First-principles data

trinickel tellurate (R3, rhombohedral) was studied in DFT (r2SCAN), where its unit cell volume (hexagonal axes, 30 atoms) equals 309.9 Å³. LaSn₂Pb intermetallic (P4/mmm, tetragonal) was studied in DFT-PBEsol, where its volume of the conventional unit cell equals 109.5 Å³, its number of atoms in the cell equals 4 and its volume per atom equals 27.38 Å³.